Within HSE06, intrinsic part, bands filled at 300 K, CaPtZn2 [Cmcm, no. 63] is found to have a HSE06 SHC of 145 ħ/e S/cm and a HSE06 intrinsic SHC for a spin current polarized along its flow direction of 244 ħ/e S/cm.